DFT results

LiCuInGaTe4 (I-4, tetragonal) | HSE06 hybrid DFT | theoretical bandgap energy: 1.72 eV
KMgTiCl6 (C2/c, monoclinic) | r²SCAN+U+rVV10 | lattice vibrational free energy at 50 K: 32 meV atom⁻¹ | lattice vibrational free energy at 100 K: 27 meV atom⁻¹ | lattice vibrational free energy at 200 K: 7 meV atom⁻¹ | lattice vibrational free energy at 298 K: -24 meV atom⁻¹ | lattice vibrational free energy at 600 K: -162 meV atom⁻¹ | lattice vibrational free energy at 1000 K: -403 meV atom⁻¹
Ca2Te2O7 (Cm, monoclinic) | r2SCAN meta-GGA | electron band mass: 1.40 m_e
RhVSe4 (Cm, monoclinic) | r²SCAN+rVV10 | principal component of the electric field gradient at the rhodium site: 3.27 ×10²¹ V/m² | EFG asymmetry parameter η at the Rh site: 0.27 | principal component of the electric field gradient at the vanadium site: -5.14 ×10²¹ V/m² | EFG asymmetry parameter η at the V site: 0.64 | size of the V NMR quadrupolar coupling C_Q: 6.47 MHz | frequency of the uppermost V NQR line: 1.32 MHz
InVMo2O8 (P-3m1) | r²SCAN+U | theoretical E_g^dir: 1.36 eV
CsLiSO4 (Pnma, orthorhombic), Zn_{Li} center, defect formation energy minimized over growth conditions | r²SCAN with HSE06 band edges (remark: The perfect crystal gains by a distortion that a defect or a carrier set off in another calculation, so it is probably unstable at 0 K, and these numbers are for the undistorted form) | formation energy in the +1 charge state with the Fermi level at the valence band maximum: -2.53 eV | formation energy in the 0 charge state with the Fermi level at the valence band maximum: 2.73 eV | formation energy in the -1 charge state with the Fermi level at the valence band maximum: 7.40 eV
Pd2ZrIn (Fm-3m, cubic) | HSE06+D3 | E_form: -0.90 eV atom⁻¹
Zr2VSi2 (P4/mbm, tetragonal) | r²SCAN + SOC | orbital moment per V atom (M ∥ c): -0.025 μB | orbital magnetic moment of vanadium with spins along [1 −1 0]: -0.029 μB
VW2Mo (P4/mmm) | r2SCAN meta-GGA | imaginary part of the interband dielectric function at 0.5 eV: 62 | imaginary part of the interband dielectric function at 0.75 eV: 37 | imaginary part of the interband dielectric function at 1 eV: 37 | imaginary part of the interband dielectric function at 1.25 eV: 38 | imaginary part of the interband dielectric function at 1.5 eV: 32 | imaginary part of the interband dielectric function at 2 eV: 24
Tl2PbPo2 (R-3m, rhombohedral) | r²SCAN+rVV10 | effective mass of electrons in the (001) plane: 0.19 m_e | conduction-band effective mass along c: 0.15 m_e
Mg2ScAsSe2 (P3m1, trigonal) | r2SCAN meta-GGA | theoretical Kane energy parameter of the lowest vertical band-to-band transition: 1.80 eV
rhombohedral barium orthovanadate (01-12)/rhombohedral sodium lutetium sulfide (10-14) | r²SCAN+rVV10 | separation work: 0.863 J m-2 | shortest film–substrate distance: 2.13 angstrom | interface dipole: -1.14 eV
In2TeS5 (P1, triclinic) | r²SCAN and r²SCAN+rVV10 (remark: signs depend on the cell's orientation) | lattice contribution to the linear electro-optic coefficient r13: 4.37 pm/V | lattice contribution to the linear electro-optic coefficient r31: 4.07 pm/V | lattice contribution to the linear electro-optic coefficient r53: 3.86 pm/V | lattice contribution to the linear electro-optic coefficient r33: -2.26 pm/V | lattice contribution to the linear electro-optic coefficient r11: 1.21 pm/V | lattice contribution to the linear electro-optic coefficient r23: 1.27 pm/V
Sc3ZrRh (C2/m, monoclinic) | r2SCAN meta-GGA | ω_p: 2.62 eV | v_F,rms: 2.40 ×10⁵ m/s | ρλ: 18.9 ×10⁻¹⁶ Ω m² | smallest principal plasma frequency: 1.78 eV | maximum plasma energy ħω_p: 3.57 eV | ρλ product along the best axis: 11.1 ×10⁻¹⁶ Ω m²
Rb3Sc3ThTe8 (R-3m, rhombohedral), temperature: 300 K | r²SCAN+rVV10 | a-axis lattice thermal conductivity of a single 100 nm grain: 1.3 W/(m·K) | lattice thermal conductivity along the b axis within a single 100 nm grain: 1.3 W/(m·K) | κ_L along c in a single 100 nm grain: 0.84 W/(m·K)
Ba2Ag3SnSb4 (P-4m2, tetragonal) | r²SCAN+rVV10 | electron occupation of the 5p subshell per tin atom: 2.6 | electron occupation of the 5s subshell per antimony atom: 1.8 | E_F-referenced center of mass of the occupied Sb 5s partial DOS: -9.46 eV | electron occupation of the 5p subshell per antimony atom: 4.0 | E_F-referenced center of mass of the occupied Sb 5p partial DOS: -2.89 eV
TmFe2Ge2 (I4/mmm, tetragonal) | r2SCAN meta-GGA | bulk resistivity times mean free path along the axis where the product is largest: 20.5 ×10⁻¹⁶ Ω m² | degree of transport spin polarisation: 65 %
NaBeB3O6 (Pna21) | r2SCAN meta-GGA | E_g (r2SCAN, no SOC): 6.06 eV
LaVON (P4/nmm, tetragonal) | r2SCAN meta-GGA | principal component of the electric field gradient at the nitrogen site: 2.00 ×10²¹ V/m² | EFG asymmetry parameter η at the N site: 0.00 | size of the N NMR quadrupolar coupling C_Q: 0.987 MHz | frequency of the uppermost N NQR line: 0.740 MHz
InGeO3 (P-31m) | r2SCAN meta-GGA | hole effective mass (harmonic mean over directions): 0.849 m_e | isotropic shear modulus μ (Hill approximation): 48.64 GPa | Young's modulus E in the Hill approximation: 127.9 GPa | C11: 223.9 GPa | C12: 90.52 GPa
LaPt (Cmcm) | PBEsol + SOC | ⟨v_F²⟩^(1/2): 0.58 ×10⁶ m/s | Allen–Dynes logarithmically averaged phonon energy: 8.6 meV | coupling-weighted RMS phonon energy: 10 meV | λ⟨(ħω)²⟩: 43 meV² | λ-weighted median phonon energy: 9.1 meV | high-energy cut-off of the phonon spectrum: 19 meV
BaZn(BO3)F (P-6), Si on B's site | DD-RSH-CAM | (+/0) level relative to the valence band maximum: 4.74 eV | (+/0) level's depth below the conduction band minimum: 3.01 eV | (0/−) level relative to the valence band maximum: 5.63 eV | (0/−) level's depth below the conduction band minimum: 2.12 eV
NaCl·2H2O (P21/c, monoclinic) | r²SCAN+rVV10 | specific isochoric heat capacity c_v at T = 298 K: 1.30 J g⁻¹ K⁻¹
MoSb2 (Cmc21) | r2SCAN meta-GGA | mean net atomic charge of Mo from Bader analysis: 0.34 e | mean net atomic charge of Sb from Bader analysis: -0.17 e